Mn4 O12 Pb1 Sr3 in Im-3m by r2SCAN+U -> formation energy per atom -2.27 eV/atom
Ga7 Li7 Mg2 O16 in Pc by r²SCAN -> formation energy per atom -2.29 eV/atom
Ag1 Hg3 O6 Sb1 in R-3c by r²SCAN -> formation energy per atom -0.74 eV/atom
Cu1 Sn1 in P6/mmm by PBE -> formation energy per atom 0.07 eV/atom
Ba12 Ni2 Sn5 in P-6 by r²SCAN -> formation energy per atom -0.53 eV/atom
Ba1 Ir2 Sn2 Sr1 in P4/nmm by r²SCAN -> formation energy per atom -0.53 eV/atom
LiSbBr6 in R-3 by HSEsol -> formation energy per atom -0.71 eV/atom
InAs (indium monoarsenide) in Pm-3m by PBE -> formation energy per atom 0.18 eV/atom [lab value: InAs (F-43m): formation enthalpy -58.6 kJ/mol (298 K)]
Cu3PS4 in Pmn21 by r2SCAN+D3 -> formation energy per atom -0.37 eV/atom
Cl2 O5 W2 in C2/m by r2SCAN+D4 -> formation energy per atom -2.03 eV/atom
Bi1 Ga1 O3 in R3c by PBEsol -> formation energy per atom -1.57 eV/atom
B2 Ni1 W2 in Immm by PBE (remark: doubtful: it includes the strain energy of another functional's geometry) -> formation energy per atom -0.42 eV/atom
Cd3 Se4 Tl2 in P42/mcm by r2SCAN+rVV10 -> formation energy per atom -0.54 eV/atom
PbICl (lead chloroiodide) in Pnma by r2SCAN+rVV10 -> formation energy per atom -1.10 eV/atom
O4 Pb2 Tc1 in P42/mbc by r²SCAN -> formation energy per atom -1.44 eV/atom
La2 Li1 O6 Ta1 in R-3 by r²SCAN -> formation energy per atom -3.37 eV/atom
Ba4 Bi2 O9 in P321 by PBE -> formation energy per atom -1.93 eV/atom
cubic CaHfF6 by r²SCAN -> formation energy per atom -4.14 eV/atom
As3 Hg2 Li5 Se12 in I-4 by r²SCAN -> formation energy per atom -0.55 eV/atom
Ag1 Al1 Pt1 Ru1 in F-43m by PET-OMAD-S (machine-learned potential) -> formation energy per atom -0.15 eV/atom
MgIn2Te4 (magnesium indium telluride) in I-4 by PBE -> formation energy per atom -0.49 eV/atom
B1 Pt2 Sr1 in P6222 by r²SCAN -> formation energy per atom -0.78 eV/atom
KMnF4 (potassium tetrafluoromanganate(III)) in P21/c by r2SCAN+U -> formation energy per atom -2.96 eV/atom
Eu1 Pt2 Y2 in R-3 by r²SCAN -> formation energy per atom -1.05 eV/atom
SbSeBr (antimony selenide bromide) in Pnma by r2SCAN+rVV10 -> formation energy per atom -0.49 eV/atom
P2 Sb1 Se6 Tl1 in Pc by r2SCAN+rVV10 -> formation energy per atom -0.25 eV/atom
TlSe (thallium monoselenide) in R-3m by r²SCAN -> formation energy per atom -0.34 eV/atom [lab value: TlSe (α, I4/mcm): formation enthalpy -61 kJ/mol (298.15 K, electrochemical cell)]
NaIn(CO3)2 in Pbca by HSE06 -> formation energy per atom -1.62 eV/atom
UB2N4 in C222 by r²SCAN -> formation energy per atom -0.96 eV/atom
tetragonal CsPb2Cl5 in I4/mcm by r2SCAN+rVV10 -> formation energy per atom -1.71 eV/atom
NH4B5O8·4H2O in I-4 by r2SCAN+rVV10 -> formation energy per atom -1.58 eV/atom
Li1 Lu2 Te3 in Immm by r2SCAN+rVV10 -> formation energy per atom -1.40 eV/atom